{"compound": "tetragonal Cu₂HgSnTe₄ (copper mercury tin telluride)", "space_group": "No. 121", "system": "(001)-oriented surface, top layer a half-occupied layer of Cu, then 2 Te", "method": "r²SCAN+rVV10", "directionally averaged tensile surface stress [N/m]": 0.1}
{"compound": "tetragonal Pr₉Ga₄ intermetallic", "space_group": "No. 87", "method": "r2SCAN", "remark": "4f levels left out", "calculated electronic band gap [eV]": 0.00}
{"compound": "monoclinic FrCl₅ (francium chloride)", "space_group": "No. 12", "method": "r²SCAN+rVV10", "zz component of the Fr electric-field-gradient tensor in its principal axis system [×10²¹ V/m²]": 4.95, "electric field gradient asymmetry η at the francium nucleus": 0.20}
{"compound": "Ba3TeO6", "space_group": "P-1", "system": "(110) surface", "method": "r2SCAN", "surface energy γ [J m-2]": 0.96}
{"compound": "tetragonal La₄Pd₃O₈ (lanthanum palladium oxide)", "space_group": "No. 139", "method": "PBEsol", "lowest q = 0 optical phonon frequency ν_opt (minus sign if imaginary) [cm-1]": 21.74}
{"compound": "monoclinic Y(CN₂)F", "space_group": "No. 11", "system": "magnesium substituting for yttrium", "method": "r²SCAN with HSE06 band edges", "remark": "further charges may be stable", "emission FWHM at 300 K for electron capture in charge state 0 [eV]": 0.58}
{"compound": "trigonal MgSnSe₂ (magnesium tin selenide)", "space_group": "No. 164", "method": "PBEsol", "cell volume per atom [Å^3/atom]": 23.9}
{"compound": "CaYBiSe4", "space_group": "P2/m", "system": "at 600 K", "method": "r²SCAN+rVV10", "phonon frequency below which 50% of the heat is carried for a grain size of 100 nm [cm-1]": 54, "phonon frequency below which 90% of the heat is carried for a grain size of 100 nm [cm-1]": 152}
{"compound": "orthorhombic Y₂Mg₃Ag intermetallic", "space_group": "No. 25", "method": "r2SCAN", "E_form [eV per atom]": -0.11}
{"compound": "Li2CaSiO4", "space_group": "I-42m", "system": "temperature: 300", "method": "PBEsol", "largest principal value of the PBEsol BTE lattice thermal conductivity tensor at 300 K [W m-1 K-1]": 7.84, "orientation-averaged κ_ph at 300 K with all elements monoisotopic, from PBEsol Boltzmann transport [W m-1 K-1]": 7.01, "4ph share of the total scattering rate of heat-carrying phonons in a PBEsol phonon BTE calculation at 300 K [%]": 13.9, "mean free path at which the normalised cumulative κ_ph reaches 0.5 at 300 K in PBEsol BTE calculations [nm]": 17.6, "a-axis lattice thermal conductivity at 300 K (BTE, PBEsol) [W m-1 K-1]": 7.84, "lattice thermal conductivity along the b axis at 300 K from the Boltzmann transport equation with PBEsol [W m-1 K-1]": 7.84}
{"compound": "triclinic GdZrO₄ (gadolinium zirconium oxide)", "space_group": "No. 2", "method": "r2SCAN", "remark": "the magnetic order is undecided", "max. atomic moment [Bohr magnetons]": 6.87, "spontaneous magnetization [T]": 0.17, "min(E_non-FM) − E_FM [meV per magnetic atom]": -6}
{"compound": "Y4GaSe3", "space_group": "Pm-3m", "method": "r2SCAN", "unscreened Drude plasma energy [eV]": 3.30, "energy of the lowest plasmon mode [eV]": 15.08, "plasmonic quality factor −ε_1/ε_2 at 633 nm": 0.14, "solar-weighted absorptance of an optically thick sample [%]": 53, "visible light transmittance of a 10 nm film [%]": 52, "average interband ε₂ between 800 and 2500 nm": 22}
{"compound": "orthorhombic RuB₂(110) contact on tetragonal InGaP₂(112) [zincblende (110)]", "method": "r²SCAN+rVV10 with HSE06 band edges", "remark": "this method failed a lab check: a barrier's change between two metals on one substrate", "Φ_Bn [eV]": 0.65, "Φ_Bp [eV]": 1.13}
{"compound": "double perovskite Ba₂LaIrO₆", "space_group": "No. 148", "method": "r2SCAN", "shortest Ir–O distance [angstrom]": 1.97, "shortest La–O distance [angstrom]": 2.35, "shortest Ba–O distance [angstrom]": 2.81}
{"compound": "orthorhombic CsRb₂Ba₂Br₇ (cesium rubidium barium bromide)", "space_group": "No. 44", "method": "r²SCAN+rVV10", "electron effective mass along the a axis [m_0]": 0.47, "electron m* (∥ c) [m_0]": 0.47, "electron m* (∥ b) [m_0]": 0.49}
{"compound": "Rb3NaAg2As2", "space_group": "Pm", "method": "r²SCAN+rVV10", "average electron effective mass [m_0]": 0.33}
{"compound": "trigonal Ag₂Ga intermetallic", "space_group": "No. 164", "system": "no spin", "method": "r²SCAN+rVV10", "cell volume per atom [Å^3/atom]": 16.6}
{"compound": "CuMg2GaS4", "space_group": "I-42m", "method": "r2SCAN", "Kurtz–Perry effective second-harmonic generation coefficient d_KP [pm/V]": 1.80, "maximum SHG coefficient d for parallel pump and harmonic polarizations [pm/V]": 2.46, "Miller δ [pm/V]": 0.024}
{"compound": "monoclinic Rh₂SnAs (rhodium tin arsenide)", "space_group": "No. 14", "method": "r²SCAN+rVV10", "shear modulus of elasticity [GPa]": 73, "modulus of elasticity in tension [GPa]": 190}
{"compound": "hexagonal LiBaAs (lithium barium arsenide)", "space_group": "No. 187", "system": "carbon substituting for arsenic", "method": "r²SCAN+rVV10 with HSE06 band edges", "trap level E_t − E_v (+3/+2) [eV]": 0.13, "trap depth E_c − E_t (+3/+2) [eV]": 1.09, "trap level E_t − E_v (+2/+1) [eV]": 0.18, "trap depth E_c − E_t (+2/+1) [eV]": 1.04, "trap level E_t − E_v (+1/0) [eV]": 0.40, "trap depth E_c − E_t (+1/0) [eV]": 0.82}
{"compound": "La5Al4", "space_group": "C2/m", "method": "r2SCAN", "average Bader charge of La [e]": 0.90, "average Bader charge of Al [e]": -1.13}
{"compound": "rock-salt NdSe", "space_group": "Fm-3m", "method": "r²SCAN+rVV10", "shear modulus of elasticity [GPa]": 33.2, "modulus of elasticity in tension [GPa]": 87.7, "Poisson's ratio": 0.32, "density ρ [g/cm^3]": 7.06, "incompressibility K [GPa]": 82.6, "A_U": 6.3}
{"compound": "cubic TiRu(100) contact on orthorhombic Cu₂CdSiS₄(010)", "method": "r²SCAN+rVV10 with HSE06 band edges", "remark": "this method failed a lab check: a barrier's change between two metals on one substrate", "Φ_Bn [eV]": 1.54, "Φ_Bp [eV]": 0.819}
{"compound": "trigonal Ba₆Y₂PtRu₃O₁₈", "space_group": "No. 156", "method": "r²SCAN and HSE06", "maximum effective transverse piezoelectric coefficient e_31,f [C/m²]": 0.09, "max. energy harvesting FoM [GPa]": 0.04}